MgRh2P (space group #63); r²SCAN; density ρ 7.63 g/cm³; formation energy ΔEcp relative to the most competing phases 43 meV atom⁻¹; E_coh 4.73 eV/atom; DOS(EF) 0.38 per eV per atom
amorphous Ti61Nb39 oxide; r2SCAN+rVV10 (remark: a learned potential made the glass); density ρ 4.19 g/cm³
LiMgMnIn13GaAs16 (space group #1); r2SCAN+rVV10; density ρ 5.36 g/cm³; formation energy ΔEcp relative to the most competing phases 45 meV atom⁻¹; E_coh 3.20 eV/atom; DOS(EF) 0.11 per eV per atom
Ca2MgPt4Ge3 (space group P-4m2); r²SCAN (remark: elastically unstable); density ρ 9.70 g/cm³